Simulation summary

compound  symmetry  functional  result
orthorhombic PdNa2ClBr3  Amm2, no. 38  vdW-DF3-opt1  unit cell volume 364.1 Å³; number of formula units Z 2; volume per atom 26.01 Å³
orthorhombic SnMg4As4  Pnma, no. 62  r²SCAN+rVV10  volume of the conventional unit cell 870.1 Å³; number of formula units Z 4
rhombohedral Al7TlZn8As8S8  R3m, no. 160  r²SCANh  unit cell volume (hexagonal axes, 96 atoms) 2079 Å³
tetragonal CrBaS2  P4/nmm, no. 129  PET-OMat-S (machine-learned potential)  unit cell volume (Z = 2) 197.1 Å³
monoclinic GaHg2AgF8  C2/m, no. 12  DFT-r2SCAN  unit cell volume (Z = 2) 354.0 Å³; volume per atom 14.75 Å³
NiBe  Pm-3m  r²SCAN+rVV10  unit-cell volume (2 atoms) 17.22 Å³
MnP-type chromium arsenide  -  optB86b-vdW  unit cell volume (8 atoms) 120.5 Å³; volume per atom 15.06 Å³
Ti2Bi5Se12  C2/m  DFT (LDA)  volume of the conventional unit cell (Z = 2) 990.0 Å³
CaO2  Pnma  DFT-r2SCAN  cell volume V 152.6 Å³; number of formula units Z 4
ScAl2  P6/mmm  DFT-r2SCAN  cell volume V 54.77 Å³; number of atoms in the cell 3
monoclinic Ta2ScLuO8  P2, no. 3  DFT-r2SCAN  volume of the unit cell (Z = 1) 144.2 Å³
monoclinic MoTaNb2  C2/m, no. 12  DFT-PBEsol  volume of the conventional unit cell 135.1 Å³; number of atoms in the cell 8
rhombohedral HgB2SnO6  R-3, no. 148  HSEsol  unit cell volume (hexagonal axes) 323.9 Å³; number of atoms in the cell 30
tetragonal Ta2K3CsCl12  P-4m2, no. 115  PET-OMat-S (machine-learned potential)  unit-cell volume 539.7 Å³; number of formula units Z 1
monoclinic Mo2SrO4  P21/m, no. 11  DFT-r2SCAN  volume of the unit cell (14 atoms) 175.3 Å³; volume per atom 12.52 Å³
CrGeTe2  Pnnm  PET-OMat-S (machine-learned potential)  unit cell volume 206.9 Å³; number of formula units Z 2
cubic In (indium)  Fm-3m, no. 225  DFT-r2SCAN  cell volume (4 atoms) 105.4 Å³; volume per atom 26.35 Å³
rhombohedral MgCuSe2  R3m, no. 160  DFT-PBEsol  cell volume V (hexagonal axes, Z = 3) 273.9 Å³
monoclinic InAlB4SbAs5  Cm, no. 8  DFT-r2SCAN  cell volume 430.2 Å³; number of atoms in the cell 24
rhombohedral ordered BiSbSe1.5Te1.5  R3m, no. 160  rev-vdW-DF2  unit-cell volume (hexagonal axes, 30 atoms) 922.6 Å³
Fe4Mo3O13  P1  r²SCAN+U  cell volume V 503.0 Å³; number of formula units Z 1
rhombohedral TlCsO2  R-3m, no. 166  DFT-HSE06  unit cell volume (hexagonal axes, Z = 3) 217.7 Å³; volume per atom 18.14 Å³
CaZnSiO4·H2O  Cc  DFT-r2SCAN  conventional cell volume 427.2 Å³; number of formula units Z 4; volume per atom 10.68 Å³
hexagonal Co3Fe  P-6m2, no. 187  OFR2  unit cell volume 42.76 Å³; number of atoms in the cell 4